Simulation summary

According to r²SCAN+U, monoclinic Rb₂KVF₆ in #12 has an occupation n_4p per Rb atom of 6.0, a centroid of the occupied Rb 4p PDOS (E_VBM = 0) of -10.49 eV, an occupation n_3p per K atom of 6.0, a centroid of the occupied K 3p PDOS (E_VBM = 0) of -12.64 eV, an occupation n_3d per V atom of 2.9 and a centroid of the occupied V 3d PDOS (E_VBM = 0) of -2.38 eV.

According to r2SCAN, half-Heusler HfNiSn in F-43m has an occupation n_5p per Sn atom of 3.1 and a centroid of the occupied Sn 5p PDOS (E_VBM = 0) of -2.73 eV.

At the r2SCAN level, orthorhombic CuRhVS₄ in #74 shows an occupation n_3d per Cu atom of 9.6, a normalized first moment of the occupied Cu 3d projected density of states about EF of -2.46 eV, an occupation n_4d per Rh atom of 7.8, a normalized first moment of the occupied Rh 4d projected density of states about EF of -2.73 eV, an occupation n_3d per V atom of 3.7 and a normalized first moment of the occupied V 3d projected density of states about EF of -2.21 eV.

At the r2SCAN level, rhombohedral GaAlO₂ in #166 shows an occupation n_4s per Ga atom of 0.8, a normalized first moment of the occupied Ga 4s projected density of states about EF of -7.18 eV, an occupation n_4p per Ga atom of 1.6, a normalized first moment of the occupied Ga 4p projected density of states about EF of -4.35 eV, an occupation n_3p per Al atom of 0.6 and a normalized first moment of the occupied Al 3p projected density of states about EF of -6.58 eV.

At the r2SCAN level, Sc3MnGa2 in Cmmm shows an occupation n_3d per Sc atom of 1.9, a normalized first moment of the occupied Sc 3d projected density of states about EF of -1.68 eV, an occupation n_3d per Mn atom of 5.5, a normalized first moment of the occupied Mn 3d projected density of states about EF of -3.16 eV, an occupation n_4s per Ga atom of 1.3 and a normalized first moment of the occupied Ga 4s projected density of states about EF of -6.57 eV.

At the r2SCAN level, tetragonal Y₂Cu₃AuGe₄ in #115 shows an occupation n_4s per Ge atom of 1.5, a normalized first moment of the occupied Ge 4s projected density of states about EF of -9.06 eV, an occupation n_4p per Ge atom of 3.2 and a normalized first moment of the occupied Ge 4p projected density of states about EF of -3.61 eV.

According to r2SCAN, monoclinic La₂Ru₂CP₂ in #12 has an occupation n_5d per La atom of 2.1, an occupation n_4f per La atom of 0.2, a normalized first moment of the occupied La 4f projected density of states about EF of -2.09 eV, an occupation n_4d per Ru atom of 7.2, a normalized first moment of the occupied Ru 4d projected density of states about EF of -3.54 eV and an occupation n_2p per C atom of 2.9.

At the r²SCAN+rVV10 level, cubic Rb₃Sn₄Br₁₂ in #204 shows an occupation n_4p per Rb atom of 6.0, a normalized first moment of the occupied Rb 4p projected density of states about EF of -10.83 eV, an occupation n_5s per Sn atom of 1.8, a normalized first moment of the occupied Sn 5s projected density of states about EF of -5.70 eV, an occupation n_5p per Sn atom of 1.6 and an occupation n_4p per Br atom of 5.4.

At the r2SCAN level, orthorhombic LaNbNi₂Sn₂ in #31 shows an occupation n_5d per La atom of 2.4, a centroid of the occupied La 5d PDOS (E_VBM = 0) of -2.04 eV, an occupation n_4f per La atom of 0.2, a centroid of the occupied La 4f PDOS (E_VBM = 0) of -1.54 eV, an occupation n_4d per Nb atom of 4.2 and a centroid of the occupied Nb 4d PDOS (E_VBM = 0) of -2.24 eV.

At the r2SCAN level, tetragonal La₂MnIr₄Si₃ in #115 shows an occupation n_5d per Ir atom of 8.1, a normalized first moment of the occupied Ir 5d projected density of states about EF of -3.24 eV, an occupation n_3p per Si atom of 2.8 and a normalized first moment of the occupied Si 3p projected density of states about EF of -4.08 eV.

According to r²SCAN+rVV10, Y4InTe2 in Cmcm has an occupation n_5s per Te atom of 1.6, a normalized first moment of the occupied Te 5s projected density of states about EF of -12.75 eV, an occupation n_5p per Te atom of 4.4 and a normalized first moment of the occupied Te 5p projected density of states about EF of -4.45 eV.

According to r2SCAN, hexagonal Ti₄InSnN₂ in #187 has an occupation n_3d per Ti atom of 2.8, a normalized first moment of the occupied Ti 3d projected density of states about EF of -2.61 eV, an occupation n_5s per In atom of 1.1, a normalized first moment of the occupied In 5s projected density of states about EF of -5.97 eV, an occupation n_5p per In atom of 2.3 and a normalized first moment of the occupied In 5p projected density of states about EF of -3.29 eV.

At the r2SCAN level, orthorhombic Y₂PdCuGa₄ in #38 shows an occupation n_4s per Ga atom of 1.1, a normalized first moment of the occupied Ga 4s projected density of states about EF of -6.82 eV, an occupation n_4p per Ga atom of 2.3 and a normalized first moment of the occupied Ga 4p projected density of states about EF of -3.03 eV.

According to r2SCAN, ZrNiRhIr in Pmmm has an occupation n_4d per Zr atom of 3.0, a normalized first moment of the occupied Zr 4d projected density of states about EF of -3.10 eV, an occupation n_3d per Ni atom of 8.8, a normalized first moment of the occupied Ni 3d projected density of states about EF of -1.82 eV, an occupation n_4d per Rh atom of 8.3 and a normalized first moment of the occupied Rh 4d projected density of states about EF of -2.75 eV.

At the r2SCAN level, tetragonal GdTcSi in #129 shows an occupation n_5d per Gd atom of 2.1, a normalized first moment of the occupied Gd 5d projected density of states about EF of -2.25 eV, an occupation n_4f per Gd atom of 7.1, a normalized first moment of the occupied Gd 4f projected density of states about EF of -5.13 eV, an occupation n_4d per Tc atom of 6.4 and a normalized first moment of the occupied Tc 4d projected density of states about EF of -2.08 eV.

According to r2SCAN, trigonal BiRhSbO₆ in #163 has an occupation n_6s per Bi atom of 1.8, a normalized first moment of the occupied Bi 6s projected density of states about EF of -8.79 eV, an occupation n_6p per Bi atom of 1.2, a normalized first moment of the occupied Bi 6p projected density of states about EF of -4.76 eV, an occupation n_4d per Rh atom of 7.0 and a normalized first moment of the occupied Rh 4d projected density of states about EF of -3.08 eV.

According to r²SCAN+rVV10, C6H8F12N4Ta2 in P21/c has an occupation n_5d per Ta atom of 2.0, a centroid of the occupied Ta 5d PDOS (E_VBM = 0) of -5.65 eV, an occupation n_2p per C atom of 2.8, a centroid of the occupied C 2p PDOS (E_VBM = 0) of -5.21 eV, an occupation n_2p per N atom of 3.4 and a centroid of the occupied N 2p PDOS (E_VBM = 0) of -6.77 eV.

According to r2SCAN, LaRhPd2Ga4 in R-3m has an occupation n_5d per La atom of 2.1, a normalized first moment of the occupied La 5d projected density of states about EF of -2.07 eV, an occupation n_4f per La atom of 0.2, a normalized first moment of the occupied La 4f projected density of states about EF of -1.19 eV, an occupation n_4d per Rh atom of 8.4 and a normalized first moment of the occupied Rh 4d projected density of states about EF of -2.87 eV.

At the r²SCAN+rVV10 level, monoclinic La₄SiTe₂Se in #10 shows an occupation n_5s per Te atom of 1.6, a normalized first moment of the occupied Te 5s projected density of states about EF of -11.87 eV, an occupation n_5p per Te atom of 4.4, a normalized first moment of the occupied Te 5p projected density of states about EF of -3.57 eV, an occupation n_4p per Se atom of 4.5 and a normalized first moment of the occupied Se 4p projected density of states about EF of -4.25 eV.

At the r²SCAN+rVV10 level, Ba2PdPtBi4 in Amm2 shows an occupation n_6s per Bi atom of 1.8, a normalized first moment of the occupied Bi 6s projected density of states about EF of -11.16 eV, an occupation n_6p per Bi atom of 3.7 and a normalized first moment of the occupied Bi 6p projected density of states about EF of -2.84 eV.

At the r2SCAN level, hexagonal Y₃IrIn₃Si₂ in #189 shows an occupation n_4d per Y atom of 2.1, a normalized first moment of the occupied Y 4d projected density of states about EF of -2.73 eV, an occupation n_5d per Ir atom of 8.1, a normalized first moment of the occupied Ir 5d projected density of states about EF of -2.84 eV, an occupation n_5s per In atom of 1.0 and a normalized first moment of the occupied In 5s projected density of states about EF of -6.77 eV.

At the r2SCAN level, monoclinic Ba₂TeO₅ in #5 shows an occupation n_5p per Ba atom of 5.9, a centroid of the occupied Ba 5p PDOS (E_VBM = 0) of -10.55 eV, an occupation n_5s per Te atom of 0.7, a centroid of the occupied Te 5s PDOS (E_VBM = 0) of -8.33 eV, an occupation n_5p per Te atom of 1.3 and a centroid of the occupied Te 5p PDOS (E_VBM = 0) of -4.40 eV.

At the r2SCAN level, tetragonal Hf₂MoSn in #123 shows an occupation n_5p per Sn atom of 2.9 and a normalized first moment of the occupied Sn 5p projected density of states about EF of -3.45 eV.

At the r²SCAN+rVV10 level, triclinic C₁₀H₁₈BF₃NO₃PS in #2 shows an occupation n_3p per P atom of 2.2, a centroid of the occupied P 3p PDOS (E_VBM = 0) of -4.20 eV, an occupation n_2p per O atom of 4.8, a centroid of the occupied O 2p PDOS (E_VBM = 0) of -3.07 eV, an occupation n_2p per N atom of 3.5 and a centroid of the occupied N 2p PDOS (E_VBM = 0) of -5.60 eV.

According to r2SCAN, tetragonal Ni₁₅Zn₄Sn in #123 has an occupation n_5p per Sn atom of 3.0 and a normalized first moment of the occupied Sn 5p projected density of states about EF of -4.68 eV.

At the r2SCAN level, tetragonal Y₄Pt in #87 shows an occupation n_4d per Y atom of 2.0, a normalized first moment of the occupied Y 4d projected density of states about EF of -1.49 eV, an occupation n_5d per Pt atom of 9.0 and a normalized first moment of the occupied Pt 5d projected density of states about EF of -3.72 eV.

According to r2SCAN, Ti4AlBi2 in I4/mcm has an occupation n_6p per Bi atom of 3.8 and a normalized first moment of the occupied Bi 6p projected density of states about EF of -3.11 eV.

According to r2SCAN, YSc2 in Cm has an occupation n_4d per Y atom of 2.3, a normalized first moment of the occupied Y 4d projected density of states about EF of -1.10 eV, an occupation n_3d per Sc atom of 1.8 and a normalized first moment of the occupied Sc 3d projected density of states about EF of -0.89 eV.

According to r2SCAN, monoclinic CoZr₄S₈ in #12 has an occupation n_3d per Co atom of 7.7, a normalized first moment of the occupied Co 3d projected density of states about EF of -2.07 eV, an occupation n_4d per Zr atom of 2.7, an occupation n_3p per S atom of 4.6 and a normalized first moment of the occupied S 3p projected density of states about EF of -4.03 eV.

According to r2SCAN, CoRh2Al4 in P4/mmm has an occupation n_3d per Co atom of 8.0, a normalized first moment of the occupied Co 3d projected density of states about EF of -2.08 eV, an occupation n_4d per Rh atom of 8.6, a normalized first moment of the occupied Rh 4d projected density of states about EF of -3.31 eV, an occupation n_3p per Al atom of 2.1 and a normalized first moment of the occupied Al 3p projected density of states about EF of -4.07 eV.

At the r²SCAN+rVV10 level, orthorhombic MoO₂F₂ in #63 shows an occupation n_4d per Mo atom of 3.2, a centroid of the occupied Mo 4d PDOS (E_VBM = 0) of -4.31 eV, an occupation n_2p per O atom of 4.6, a centroid of the occupied O 2p PDOS (E_VBM = 0) of -2.38 eV, an occupation n_2p per F atom of 5.4 and a centroid of the occupied F 2p PDOS (E_VBM = 0) of -3.00 eV.

According to r2SCAN, cubic Co₃SnB in #221 has an occupation n_2p per B atom of 2.7 and a normalized first moment of the occupied B 2p projected density of states about EF of -4.81 eV.